Calculated properties

* SrSnGe (space group #156): r²SCAN energy above hull 4 meV/atom, cohesive energy 3.56 eV/atom, states at Fermi level 0.06 per eV per atom, unenhanced Sommerfeld coefficient 0.42 mJ/(mol K²), density 5.27 g/cm³, formation energy with spin-orbit coupling -0.584 eV/atom